Simulation summary

Compound, Symmetry, Functional, Result
Be8HfTa3, Fmmm, GGA-PBEsol, volume of the conventional unit cell (Z = 4) 555.7 Å³
HfSnS3, Pnma, GGA-PBE, volume of the conventional unit cell 507.4 Å³; number of atoms in the cell 20; volume per atom 25.37 Å³